Simulation summary

BaSrGa2Ge2 (No. 194)
functional: DFT (r2SCAN)
11 component of the elastic stiffness tensor in Voigt notation: 111 GPa
12 component of the elastic stiffness tensor in Voigt notation: 21.6 GPa
13 component of the elastic stiffness tensor in Voigt notation: 23.8 GPa
33 component of the elastic stiffness tensor in Voigt notation: 77.7 GPa
44 component of the elastic stiffness tensor in Voigt notation: 38.9 GPa

Ag2CuAsO4 (No. 1), Li interstitial defect (Li_i)
functional: the study of a defect (r2SCAN, against HSE06's band edges)
energy of formation of the defect with the Fermi energy at the gap centre, in the growth limit that favours it: 1.20 eV
energy to form the interstitial from its elemental reservoir at a mid-gap Fermi level: -2.43 eV

CsAuCl3 (Pm-3m)
functional: r2SCAN+rVV10
ΔEf: -1.3 eV per atom

Pm-3n Nb3Te(110) on Pca21 ZrO2(110)
functional: r2SCAN+rVV10
smallest cross-interface atomic separation: 2.09 angstrom
interface dipole: 0.978 eV

Ti8Bi2Te (No. 12)
functional: DFT (r2SCAN)
density of states at the Fermi level with spin-orbit coupling: 0.63 per eV per atom

Na2Cd2OsO6 (C2/m)
functional: DFT (r2SCAN)
ΔEf: -1.3 eV per atom

Pt3Ag5 (No. 12)
functional: DFT (r2SCAN)
mean atoms-in-molecules (AIM) charge on Pt: -0.17 e
mean atoms-in-molecules (AIM) charge on Ag: 0.10 e

NaScTe4 (P4/nbm)
functional: r2SCAN+rVV10
scandium 3d occupation number per atom: 1.8
occupied Sc 3d band centre relative to the VBM: -2.78 eV
tellurium 5s occupation number per atom: 1.8
occupied Te 5s band centre relative to the VBM: -11.79 eV
tellurium 5p occupation number per atom: 4.4
occupied Te 5p band centre relative to the VBM: -3.38 eV

LiBr·H2O (No. 63), hole carriers
functional: HSE06 + SOC
max. power factor/τ (T = 300 K): 28 ×10¹⁰ W/(m K² s)
max. power factor/τ (T = 600 K): 55 ×10¹⁰ W/(m K² s)
max. power factor/τ (T = 900 K): 66 ×10¹⁰ W/(m K² s)

YRhSi (P4/nmm)
functional: DFT (r2SCAN)
remark: without LO-TO splitting
highest phonon wavenumber at q = 0 (without LO–TO splitting): 339 cm^-1

Tl3Ag(SeO4)2 (P-3m1)
functional: r2SCAN + SOC
hole-band spin splitting: 0.00 meV
spin-splitting parameter α of the valence band: 0.00 eV Å
spin splitting of the conduction band: 0.00 meV
k-linear conduction-band spin-splitting coefficient: 0.00 eV Å

Ba3CaF8 (No. 139)
functional: DFT (r2SCAN)
maximum polar LO phonon wavenumber: 371 cm^-1

Tb3Cu4Si4 (No. 71)
functional: DFT (r2SCAN)
mean atoms-in-molecules (AIM) charge on Tb: 1.53 e
mean atoms-in-molecules (AIM) charge on Cu: -0.30 e
mean atoms-in-molecules (AIM) charge on Si: -0.84 e

Ta5W4Al (110) surface (No. 123), t_film = 9.2 Å
functional: GAM
remark: doubtful
DOS near EF (about ±0.2 eV): 0.775 states/eV per atom

FrSnS3 (No. 2)
functional: hybrid DFT (HSE06)
computed smallest direct band-gap energy Eg,dir: 2.87 eV
computed SOC-corrected band gap: 2.75 eV
computed lowest direct energy gap with spin–orbit effects: 2.87 eV

TaCo6Ga5 (No. 65)
functional: DFT (r2SCAN)
gallium 4p occupation number per atom: 2.4
occupied Ga 4p band centre relative to EF: -4.58 eV

Cu6AuAl2 (P-1)
functional: DFT (r2SCAN)
Cu–Cu nearest-neighbor distance: 2.52 angstrom
minimum Cu–Al interatomic distance: 2.53 angstrom
minimum Cu–Au interatomic distance: 2.65 angstrom

Cs2AgSnBr5 (No. 36)
functional: r2SCAN+rVV10
electric field gradient Vzz at Ag: 9.65 ×10²¹ V/m²
Ag quadrupolar asymmetry parameter ηQ: 0.28
electric field gradient Vzz at Sn: -7.30 ×10²¹ V/m²
Sn quadrupolar asymmetry parameter ηQ: 0.41

BaFeSi4O10 (P21212), at 300 K
functional: r2SCAN+U
b-axis lattice thermal conductivity of a single 100 nm grain: 1.8 W m-1 K-1
κL ∥ c (within one 100 nm grain): 0.67 W m-1 K-1

amorphous Si21Te79
functional: r2SCAN+rVV10
remark: a learned potential made the glass; its conductivities tend to be high
glass-limit thermal conductivity at 300 K from Cahill's formula: 0.23 W m-1 K-1
Cahill minimum lattice thermal conductivity κ_min at high temperature: 0.23 W m-1 K-1
vL: 2.16 km/s
transverse acoustic velocity: 1.18 km/s

BaLu2O4 (Pnma), at 300 K
functional: DFT (r2SCAN)
cubic force at classical thermal amplitudes (% of harmonic): 15
Γ_4ph as a percentage of Γ_total for heat-carrying phonons: 4
coherences' conductivity κC as a percentage of total lattice thermal conductivity: 6

PdIn2Sn2 (No. 141)
functional: DFT (r2SCAN)
electric field gradient Vzz at Pd: -0.39 ×10²¹ V/m²
Pd quadrupolar asymmetry parameter ηQ: 0.00
Pd quadrupolar coupling magnitude: 6.22 MHz
highest ν_NQR(Pd): 1.87 MHz
electric field gradient Vzz at In: -14.1 ×10²¹ V/m²
In quadrupolar asymmetry parameter ηQ: 0.36

Sn3Pt2Se10 (No. 164), cell parameters taken from Sn3Pt2S10
functional: rev-vdW-DF2
DOS near EF (about ±0.4 eV): 0.204 states/eV per atom

4H-carborundum, substitutional Mo impurity at the Si site (Mo_Si), 2a site at (0, 0, 0)
functional: r2SCAN with HSE06 band edges
(+1/+2) thermodynamic transition level above the valence band edge: 0.81 eV
(+1/+2) thermodynamic transition level below the conduction band edge: 2.33 eV
(0/+1) thermodynamic transition level above the valence band edge: 1.37 eV
(0/+1) thermodynamic transition level below the conduction band edge: 1.77 eV

Pb2ZnS2Se (Cmc21), -1.5% biaxial strain in the (001) plane, other dimensions held
functional: DFT (PBEsol)
computed E_gap: 0.7 eV

AuInS2 (No. 4)
functional: r2SCAN+rVV10
formation energy relative to the convex hull: 59 meV/atom
cohesive energy Ec: 3.60 eV per atom
crystallographic density Dx: 6.46 g/cm^3
formation enthalpy with spin-orbit coupling: -0.438 eV per atom

MgTa2O6 (P42/mnm)
functional: HSE06 (on a learned potential's structures, which DFT didn't relax again where its forces were small, with any size correction from that potential's own relaxations, and in HSE06's lattice)
O vacancy migration barrier along the lowest-energy path (HSE06): 0.86 eV

La3IrSn (No. 62)
functional: DFT (r2SCAN)
lanthanum 5d occupation number per atom: 2.1
occupied La 5d band centre relative to EF: -2.03 eV
lanthanum 4f occupation number per atom: 0.2
occupied La 4f band centre relative to EF: -1.89 eV
iridium 5d occupation number per atom: 7.9
occupied Ir 5d band centre relative to EF: -2.86 eV

NiCuAu (No. 12)
functional: DFT (r2SCAN)
density of states at the Fermi level with spin-orbit coupling: 0.48 per eV per atom

Cu5Ga (Cmmm), +2% biaxial strain in the (001) plane, other dimensions held
functional: PET-OMat-S (machine-learned potential)
frequency of the lowest Γ-point optical mode (negative values denote imaginary frequencies): 117.1 cm^-1

Cs2SrBrCl3 (No. 71)
functional: r2SCAN+rVV10 shifted to the HSE06 gap
direct absorption onset at α = 1 μm⁻¹: 6.13 eV
computed absorption threshold measured from the band-gap energy: 0.12 eV
direct absorption onset at α = 10 μm⁻¹: 7.07 eV
α at 589 nm (direct transitions only): 0.00 per μm
ideal PCE at 0.5 μm absorber thickness (direct transitions only): 0.0 %

Mn5Ge3 (P63/mcm)
functional: DFT (PBEsol)
electron-phonon coupling strength in the minority spin channel: 1.47
λtr (minority spin): 1.25